DFT-r2SCAN gives RaB4S7 (Pmn21) an energy above the convex hull of 23 meV per atom, a cohesive energy of 4.75 eV atom⁻¹, a crystal density of 3.98 g/cm3 and a ΔEf with SOC of -0.845 eV atom⁻¹.
r2SCAN+U+rVV10 predicts that Co(NO3)2·2H2O (P21/c, no. 14) has an energy above the convex hull of 0.0 meV per atom and a crystal density of 2.60 g/cm3.
DFT-r2SCAN predicts that AgMnSe2 (Pm, no. 6) has an energy above the convex hull of 37 meV per atom, a cohesive energy of 3.29 eV atom⁻¹ and a crystal density of 6.05 g/cm3.
DFT-r2SCAN gives RbBi3O4Br2 (Amm2, no. 38) an energy above the convex hull of 19 meV per atom, a cohesive energy of 3.58 eV atom⁻¹, a crystal density of 7.11 g/cm3 and a ΔEf with SOC of -1.288 eV atom⁻¹.
r2SCAN+rVV10 predicts that C32H30N4O10 (P-1) has an energy above the convex hull of 170 meV per atom, a cohesive energy of 5.12 eV atom⁻¹ and a crystal density of 1.50 g/cm3.
DFT-r2SCAN gives Ca2TeF2 (I4/mmm, no. 139) an energy above the convex hull of 42 meV per atom, a cohesive energy of 4.91 eV atom⁻¹, a crystal density of 4.18 g/cm3 and a ΔEf with SOC of -3.271 eV atom⁻¹.
DFT-r2SCAN predicts that SrMnHfN3 (P21/m, no. 11) has an energy above the convex hull of 100 meV per atom, a cohesive energy of 5.47 eV atom⁻¹, a crystal density of 6.59 g/cm3 and a ΔEf with SOC of -1.177 eV atom⁻¹.
DFT-r2SCAN gives LiSrLuS3 (C2/m, no. 12) an energy above the convex hull of 9 meV per atom, a cohesive energy of 4.97 eV atom⁻¹ and a crystal density of 4.63 g/cm3.
r2SCAN+rVV10 predicts that Ba3SbBO3 (P63/mmc, no. 194) has an energy above the convex hull of 0.0 meV per atom, a cohesive energy of 5.61 eV atom⁻¹, a crystal density of 5.04 g/cm3 and a ΔEf with SOC of -2.570 eV atom⁻¹.
r2SCAN+rVV10 predicts that C6H20Br2N2O2 (P-1, no. 2) has an energy above the convex hull of 100 meV per atom, a cohesive energy of 3.88 eV atom⁻¹ and a crystal density of 1.84 g/cm3.
DFT-r2SCAN gives BaB4O6F2 (P21/c) an energy above the convex hull of 0.0 meV per atom, a cohesive energy of 6.47 eV atom⁻¹ and a crystal density of 3.58 g/cm3.
DFT-r2SCAN predicts that ordered Sr0.25Ca0.75F2 (Pm-3m, no. 221) has an energy above the convex hull of 13 meV per atom, a cohesive energy of 5.49 eV atom⁻¹ and a crystal density of 3.53 g/cm3.
r2SCAN+rVV10 predicts that HgSO4·3H2O (Cc, no. 9) has an energy above the convex hull of 5 meV per atom, a cohesive energy of 3.63 eV atom⁻¹, a crystal density of 3.95 g/cm3 and a ΔEf with SOC of -1.111 eV atom⁻¹.
DFT-r2SCAN gives Eu2Be2SiO7 (P-421m, no. 113) an energy above the convex hull of 0.0 meV per atom, a cohesive energy of 6.18 eV atom⁻¹ and a crystal density of 5.83 g/cm3.
DFT-r2SCAN predicts that Ba7Ge(BO3)6 (R-3) has an energy above the convex hull of 9 meV per atom, a cohesive energy of 6.22 eV atom⁻¹ and a crystal density of 4.96 g/cm3.
DFT-r2SCAN predicts that AcAg(SeO3)2 (R-3, no. 148) has an energy above the convex hull of 77 meV per atom, a cohesive energy of 4.40 eV atom⁻¹, a crystal density of 5.92 g/cm3 and a ΔEf with SOC of -1.544 eV atom⁻¹.